Q: What does r2SCAN+rVV10 give for cubic La6FeBi2 (Fm-3m)?
A: The mean net atomic charge of La from Bader analysis is 0.81 e, the mean net atomic charge of Fe from Bader analysis is -1.39 e and the mean net atomic charge of Bi from Bader analysis is -1.73 e.

Q: What does r²SCAN give for CaCu2Ga (R-3m)?
A: The color coordinate L* is 82, the a* value is 8, the CIE b* is 13 and the C* is 16.

Task: estimate the r²SCAN result for AgTiS2 (P63/mmc).
Answer: Ag–S nearest-neighbor distance 2.41 Å and Ti–S nearest-neighbor distance 2.43 Å

Task: estimate the r2SCAN+rVV10 result for monoclinic Ba4PdPt (C2/m) (remark: metallic, and in good metals electrons carry most of the heat).
Answer: ratio of bulk modulus to shear modulus 2.51, longitudinal wave velocity 2.07 km s⁻¹, shear sound velocity 1.06 km s⁻¹, average sound velocity 1.18 km s⁻¹, Debye characteristic temperature 99 K and minimum lattice thermal conductivity κ_min 0.18 W m⁻¹ K⁻¹

Task: estimate the HSE06 result for the (C_{As} + As_{Ga}) complex in GaAs.
Answer: (+/0) charge transition level above the VBM 0.75 eV, (+/0) charge transition level below the CBM 0.60 eV, (0/−) charge transition level above the VBM 1.06 eV and (0/−) charge transition level below the CBM 0.29 eV

As measured, PbHfS3 (Pnma) has a density of 6.84 g/cm³ (orthorhombic, X-ray density).
Task: estimate the r²SCAN result for orthorhombic PbHfS3 (Pnma).
Answer: mass density 6.59 g/cc, decomposition energy (negative if stable) -14 meV atom⁻¹ and cohesive energy per atom 4.97 eV atom⁻¹

Q: What does r²SCAN give for hexagonal Zr5CuGe3 (P63/mcm)?
A: The reflectivity for light of wavelength 450 nm is 45 %, the reflectivity for light of wavelength 550 nm is 48 %, the reflectivity for light of wavelength 633 nm is 49 % and the reflectivity for light of wavelength 650 nm is 49 %.

Q: What does AFQMC on cohesion (against r2SCAN) give for CaF2 (Fm-3m)?
A: The AFQMC correction to E_coh is -0.08 eV atom⁻¹.

Q: What does BLYP give for monoclinic BaCa3Ag4Sn4 (C2)?
A: The DOS near E_F (about ±0.4 eV) is 0.332 states/eV per atom.

Q: What does PBEsol+DMFT at 600 K with a fixed double counting, paramagnetic give for cubic Ti3VFe2C (Fd-3m) (double counting: fixed, bands: pbesol, kelvin: 600)?
A: The charge gap of the paramagnetic DMFT solution is 0.0 eV, the DMFT quasiparticle mass enhancement m*/m_b is 1.31, the γ_DMFT per f.u. is 21.5 mJ/(mol K²), the maximum single-axis long-lived local moment of the paramagnetic phase from DMFT is 0.32 μB and the largest single-axis instantaneous local moment from dynamical mean-field theory is 1.87 μB.

Task: estimate the r2SCAN+U result for monoclinic Cs2CrCl5·4H2O (C2/c).
Answer: bulk elastic modulus 14 GPa

Q: What does r2SCAN+SOC give for BaMn3Ge2 (P63/mmc)?
A: The MAE per unit volume is 0.80 MJ/m³, the MCA energy is 0.21 meV per magnetic atom, the anisotropy field is 6.2 T, the κ (magnetic hardness) is 3.08, the upper bound on (BH)_max is 21 kJ/m³ and the net spin magnetization is 0.33 T.